| crystal | space group | system | functional | result |
|---|---|---|---|---|
| MnCr2GeTe6 | R3 | Pb substituting for Cr (site 1 of 2), 1 in 6 | DFT-HSE06 | net spin moment of the cell 24.39 μB; largest spin moment on one atom 4.055 μB |
| orthorhombic ZnSr2SbP | Cmc21 | at T = 300 K | r²SCAN+rVV10 | median speed (heat carriers along the best direction) 1.5 km/s; median lifetime (heat carriers along the best direction) 10 ps |
| AuInCl4 | I-4 | - | r²SCAN+rVV10 shifted to the HSE06 gap | onset of direct absorption at 1 per μm 3.05 eV; calculated onset above band gap 0.08 eV; onset of direct absorption at 10 per μm 4.29 eV; direct absorption at 589 nm 0.00 per μm; efficiency of an ideal solar cell 0.5 μm thick by direct absorption 3.9 % |
| Y9Mg4Co | P63/mmc | - | DFT-r2SCAN | calculated band gap 0.00 eV |
| trigonal Ti3STe5 | P3m1 | +2% isotropic strain within the (0001) plane | HSE06+D3(BJ) | density of states within about 0.2 eV of the Fermi level 0.213 states/eV per atom |
| monoclinic PtCu4O5 | P2/m | - | DFT-r2SCAN | mean phonon frequency (Cu) 214 cm-1; mean phonon frequency (Pt) 156 cm-1; mean phonon frequency (O) 470 cm-1 |
| La3AlSe2 | Immm | - | r²SCAN+rVV10 | states at the Fermi level per eV per atom of its element (La 5d) 0.37; states at the Fermi level per eV per atom of its element (La 4f) 0.066; states at the Fermi level per eV per atom of its element (Al 3p) 0.54; states at the Fermi level per eV per atom of its element (Se 4p) 0.044 |
| tetragonal BeLi2GeO4 | I-4 | - | DFT-r2SCAN | distance to the next valence band 0.08 eV |